First-principles data

Calculations on NaZr<sub>2</sub>VF<sub>11</sub> (C2/m) with r2SCAN+U yield a G-modulus of 28.3 GPa, a Young's modulus of 74.8 GPa, a lateral contraction ratio ν of 0.32, a density of 3.55 g/cm^3, an incompressibility K of 66.6 GPa and a universal anisotropy index A^U of 6.5.
With r2SCAN meta-GGA, we obtain for AuGeTeO<sub>6</sub> (C2/c) a G-modulus of 45.6 GPa, a Young's modulus of 121 GPa, a lateral contraction ratio ν of 0.32, a density of 7.41 g/cm^3, an incompressibility K of 101 GPa and a universal anisotropy index A^U of 1.5.
Calculations on Cu<sub>2</sub>NiSi (I-4m2) with r2SCAN meta-GGA yield a G-modulus of 52.7 GPa, a Young's modulus of 145 GPa, a lateral contraction ratio ν of 0.37, a density of 7.98 g/cm^3, an incompressibility K of 191 GPa and a universal anisotropy index A^U of 3.1.
With r2SCAN meta-GGA, we obtain for Y12Ni6Sb (Im-3) a G-modulus of 27.6 GPa, a Young's modulus of 71.8 GPa, a lateral contraction ratio ν of 0.30, a density of 5.54 g/cm^3, an incompressibility K of 59.9 GPa and a universal anisotropy index A^U of 0.00.
Calculations on Ag<sub>3</sub>Ni<sub>3</sub>PtO<sub>8</sub> (C2/m) with r2SCAN+U yield a G-modulus of 29.0 GPa, a Young's modulus of 80.4 GPa, a lateral contraction ratio ν of 0.39, a density of 7.25 g/cm^3, an incompressibility K of 115 GPa and a universal anisotropy index A^U of 10.
Calculations on Lu<sub>2</sub>Ni<sub>2</sub>Al (Immm) with r2SCAN+rVV10 yield a G-modulus of 47 GPa and a Young's modulus of 124 GPa.
Calculations on TaMn<sub>2</sub>Pt<sub>9</sub> (P4/mmm) with r2SCAN meta-GGA yield a G-modulus of 97 GPa and a Young's modulus of 257 GPa.
Calculations on Sr<sub>4</sub>Al<sub>6</sub>WO<sub>16</sub> (I-43m) with r2SCAN meta-GGA yield a G-modulus of 45 GPa and a Young's modulus of 116 GPa.
Calculations on Ag<sub>5</sub>(PO<sub>4</sub>)Se (P4/nmm) with r2SCAN meta-GGA yield a G-modulus of 21.8 GPa, a Young's modulus of 59.3 GPa, a lateral contraction ratio ν of 0.36, a density of 6.88 g/cm^3, an incompressibility K of 69.6 GPa and a universal anisotropy index A^U of 0.28.
Calculations on Sc<sub>3</sub>PtN (Pnma) with r2SCAN meta-GGA yield a G-modulus of 53.6 GPa, a Young's modulus of 142 GPa, a lateral contraction ratio ν of 0.33, a density of 6.95 g/cm^3, an incompressibility K of 136 GPa and a universal anisotropy index A^U of 0.56.
With r2SCAN+rVV10, we obtain for Lu<sub>7</sub>Ni<sub>2</sub>Te<sub>2</sub> (Imm2) a G-modulus of 38 GPa and a Young's modulus of 97 GPa.
Calculations on SnSbTe<sub>3</sub> (R3m) with r2SCAN+rVV10 yield a G-modulus of 10 GPa and a Young's modulus of 26 GPa.
Calculations on Y4Ge3 (I-43d) with r2SCAN meta-GGA yield a G-modulus of 46.2 GPa, a Young's modulus of 114 GPa, a lateral contraction ratio ν of 0.23, a density of 5.50 g/cm^3, an incompressibility K of 71.5 GPa and a universal anisotropy index A^U of 0.28.
Calculations on SrMgPt2Ga4 (Amm2) with r2SCAN meta-GGA yield a G-modulus of 35.0 GPa, a Young's modulus of 91.2 GPa, a lateral contraction ratio ν of 0.30, a density of 8.59 g/cm^3, an incompressibility K of 74.2 GPa and a universal anisotropy index A^U of 0.98.
Calculations on Ba<sub>2</sub>Pd<sub>6</sub>AgB (R-3m) with r2SCAN meta-GGA yield a G-modulus of 29.2 GPa, a Young's modulus of 78.3 GPa, a lateral contraction ratio ν of 0.34, a density of 8.50 g/cm^3, an incompressibility K of 82.3 GPa and a universal anisotropy index A^U of 0.49.
With r2SCAN meta-GGA, we obtain for Sc<sub>5</sub>HfAl<sub>2</sub> (Pbam) a G-modulus of 50.0 GPa, a Young's modulus of 121 GPa, a lateral contraction ratio ν of 0.21, a density of 4.41 g/cm^3, an incompressibility K of 69.9 GPa and a universal anisotropy index A^U of 0.36.